First-principles data

compound, space group, case, functional, remark, result
monoclinic Ag2Ba2S2Se (001) surface, "C2/m, monoclinic", film thickness 5.9 Å, HLE16, -, VBM depth below vacuum 5.4 eV
MgCu9Sb2, R-3m, -, DFT-r2SCAN, -, "L* (CIELAB colour) 87; CIELAB a* (+ red, − green) 2; b* value 3; C* 4"
monoclinic Au2GeNiO4, "P2/m, monoclinic", absolute temperature 300 K, r2SCAN+U, -, frequency at 50% cumulative lattice thermal conductivity for 100 nm grains 95 cm-1; frequency at 90% cumulative lattice thermal conductivity for 100 nm grains 265 cm-1
trigonal cesium strontium uranium chloride (CsSrUCl6), "P-31c, trigonal", -, r2SCAN+U, -, splitting between the top valence band and the next same-spin band 0.00 eV
monoclinic La2CuIn2 intermetallic, "C2/m, monoclinic", -, DFT-r2SCAN, -, "spectral width of the hyperbolic regime 0.00 eV; mean ε2 over 800–2500 nm (interband only, no Drude term) 32"
orthorhombic manganese rhodium silicide (MnRhSi), "Pnma, orthorhombic", "Ni substitutional on Rh (Ni_Rh), 12.5% Ni substitution", vdW-DF2, -, N(E) within ~0.4 eV of EF 0.665 states/eV per atom; spin polarisation in the vicinity of the Fermi level -21.73 %; net spin magnetization integrated over the cell 23.96 Bohr magnetons; largest atomic spin magnetic moment 3.041 Bohr magnetons
tetragonal Ta4NiPt intermetallic, "P4/mcc, tetragonal", -, DFT-r2SCAN, -, Fermi-level density of states 0.72 per eV per atom
KLi3Mn4F12, Im-3, -, r2SCAN+U, -, AFM–PM transition temperature TN 55 K; TMF 76 K; Weiss temperature -75 K; magnon band width 7.9 meV; maximum magnon propagation speed 2.7 km/s
orthorhombic CuAu5Zn6 intermetallic, "Immm, orthorhombic", -, DFT-r2SCAN, -, imaginary part of the interband dielectric function at 0.5 eV 68; imaginary part of the interband dielectric function at 0.75 eV 27; imaginary part of the interband dielectric function at 1 eV 11; imaginary part of the interband dielectric function at 1.25 eV 6.0; imaginary part of the interband dielectric function at 1.5 eV 4.5; imaginary part of the interband dielectric function at 2 eV 9.8
tetragonal europium palladium phosphide (EuPd2P2), "I4/mmm, tetragonal", -, DFT-r2SCAN, -, bulk modulus 121 GPa
Nd(HCO2)3, R3m, -, DFT-HSE06, 4f levels left out, calculated direct band gap 6.01 eV
hexagonal cerium nickel phosphide (Ce2Ni12P7), "P-6, hexagonal", -, DFT-r2SCAN, -, Ce 5d partial density of states at the Fermi level per eV per Ce atom 0.35; Ce 4f partial density of states at the Fermi level per eV per Ce atom 1.90; Ni 3d partial density of states at the Fermi level per eV per Ni atom 0.56; P 3p partial density of states at the Fermi level per eV per P atom 0.29
rhombohedral magnesium aluminum lead oxide (MgAl2PbO6), "R3, rhombohedral", -, DFT-r2SCAN, -, calculated band gap 1.9 eV
rhombohedral cadmium aluminum bismuth telluride (CdAlBiTe), "R3m, rhombohedral", "neutral Al vacancy (V_Al), aluminum-rich environment", r2SCAN+rVV10, -, formation energy before geometry optimization 2.63 eV
cubic Rb2SnCl6(111)/rhombohedral Bi2Se3(0001) heterojunction, -, -, r2SCAN+rVV10 with HSE06 band edges, -, valence band offset of Rb2SnCl6 with respect to Bi2Se3 -2.08 eV
tetragonal Ti3Fe2Cu intermetallic, "P4/mmm, tetragonal", -, DFT-r2SCAN, -, net magnetic moment μ 0.0 μB/atom
orthorhombic rubidium sodium iron oxide (Rb2NaFeO3), "Cmme, orthorhombic", -, r2SCAN+U, -, me* (DOS) 0.94 m₀; effective density of states for electrons at room temperature 2.3e+19 per cm³; CB1–CB2 separation within the CBM spin channel 0.08 eV; effective hole mass 28 m₀; hole density-of-states effective mass 19 m₀; valence-band effective DOS at room temperature 2e+21 per cm³
monoclinic Ga2SSeTe, "Cc, monoclinic", -, r2SCAN+rVV10, -, energy above the convex hull 40 meV per atom; E_coh per atom 3.47 eV atom⁻¹; ρ 4.82 g/cm3; DFT+SOC formation energy -0.601 eV atom⁻¹
tetragonal Cl4FK2Ti, "P4/mmm, tetragonal", -, DFT-HSE06, -, max abs(m) in Ti atomic spheres 0.69 Bohr magnetons
Ba2CaTeO6, Fm-3m, -, DFT-HSE06, -, electronic part of the relative permittivity (εel) 3.55; refractive index 1.88; optical birefringence 0.000; below-bandgap Fresnel reflectance 0.094; optical polarizability 16.3 Å³ per formula unit
monoclinic zirconium nickel phosphide (Zr2Ni2P3), "C2/m, monoclinic", -, DFT-r2SCAN, -, "mean ε2 over 800–2500 nm (interband only, no Drude term) 37"
film of a-Y0.7Hf0.3ON0.43 on 4H-SiC, -, -, dielectric-dependent PBE0, a learned potential made the glass, calculated insulator band gap 3.940 eV
monoclinic magnesium zinc cadmium telluride (MgZn5CdTe7), "Cm, monoclinic", -, MACE-MPA-0 (machine-learned potential), -, mean atomic volume 31 Å3/atom
CdZnSe2, Pmn21, Cd vacancy, r2SCAN+rVV10 with HSE06 band edges, further charges may be stable, emission linewidth at room temperature for electron capture by the -1 charge state 0.29 eV